compound	symmetry	system	functional	remark	result
RbLiMg(BH4)4	Aea2	-	r2SCAN	-	volume 10.2 Å³/atom
pyrope (Mg₃Al₂Si₃O₁₂)	-	B replacing Si	r2SCAN with HSE06 band edges	further charges may be stable	transition level above valence band (0/-1) 1.74 eV; transition level below conduction band (0/-1) 5.31 eV
a-SiZrON (38.9 at.% Si, 2.9 at.% Zr, 7.6 at.% O and 50.7 at.% N)	-	-	r2SCAN+rVV10	a learned potential made the glass	mean Born charge (N) -2.48 e; mean Born charge (O) -2.13 e; mean Born charge (Si) 3.31 e; mean Born charge (Zr) 4.38 e
Fm-3m K2Se(110) on F-43m AlP(110)	-	-	r2SCAN+rVV10	-	work of separation 0.77 J/m²; shortest distance across 2.42 Å; interface dipole -2.54 eV